Simulation summary

According to r²SCAN, tetragonal DyCo₂Ge₂ (space group I4/mmm, No. 139) has a C_V at 50 K of 32.0 J/(mol K), a C_V at 100 K of 73.5 J/(mol K), a C_V at 200 K of 106.5 J/(mol K), a C_V at 298 K of 116.0 J/(mol K), a C_V at 600 K of 122.5 J/(mol K) and a C_V at 1000 K of 124.0 J/(mol K). Measurements on Hg2SO4 (P2/c) find a heat capacity of 132 J/(mol K) (298 K). According to r2SCAN+rVV10, monoclinic Hg₂SO₄ (space group P2/c, No. 13) has a C_V at 50 K of 50.4 J/(mol K), a C_V at 100 K of 77.7 J/(mol K), a C_V at 200 K of 106.4 J/(mol K), a C_V at 298 K of 126.0 J/(mol K), a C_V at 600 K of 154.7 J/(mol K) and a C_V at 1000 K of 166.6 J/(mol K). According to r2SCAN+U, monoclinic NaMnF₄ (space group P2₁/c, No. 14) has a C_V at 50 K of 24.6 J/(mol K), a C_V at 100 K of 63.6 J/(mol K), a C_V at 200 K of 107.4 J/(mol K), a C_V at 298 K of 126.0 J/(mol K), a C_V at 600 K of 142.8 J/(mol K) and a C_V at 1000 K of 147.0 J/(mol K). According to r²SCAN, hexagonal LaNiIn (space group P-62m, No. 189) has a C_V at 50 K of 39.0 J/(mol K), a C_V at 100 K of 62.1 J/(mol K), a C_V at 200 K of 71.1 J/(mol K), a C_V at 298 K of 73.2 J/(mol K), a C_V at 600 K of 74.4 J/(mol K) and a C_V at 1000 K of 74.7 J/(mol K).